Computed values

Calculations on Ag2CdSnSe2S2 (space group C2) (temperature: 300) with HSE06 yield a largest principal value of the lattice thermal conductivity tensor at 300 K (HSE06, phonon BTE) of 1.04 W/mK, a Tr(κL)/3 of the isotope-pure crystal at 300 K from the phonon Boltzmann equation with HSE06 of 0.95 W/mK, a four-phonon scattering fraction for heat-carrying phonons at 300 K (BTE, HSE06) of 28.1 %, a phonon MFP at 50% of cumulative κL at 300 K from the HSE06 Boltzmann transport equation of 40.3 nm, a HSE06 lattice thermal conductivity in the a direction at 300 K from the phonon BTE of 0.96 W/mK and a κ_lat along the b axis at 300 K from the phonon Boltzmann equation in HSE06 of 0.97 W/mK.

With HSE06, we obtain for CaSiTeO6 (space group P312) a largest principal value of the lattice thermal conductivity tensor at 300 K (HSE06, phonon BTE) of 17.76 W/mK.